Within r2SCAN meta-GGA, Sc4CTe2S in No. 10 is found to have a C_abs/V of a small sphere in water (400–700 nm) of 12 μm²/μm³ and a C_abs/V of a small sphere in water (700–1350 nm) of 8.5 μm²/μm³.

Within r²SCAN+rVV10, PaOBr2 in R3m is found to have a minimum Pa–O interatomic distance of 2.21 angstrom and a minimum Pa–Br interatomic distance of 3.08 angstrom.

V2TaC in No. 63 was studied in r²SCAN+rVV10, where its volume per atom equals 11.7 Å3/atom.

Cu2Sr2AsP in No. 187 was studied in r2SCAN meta-GGA, where its DOS at the Fermi level equals 0.034 per eV per atom.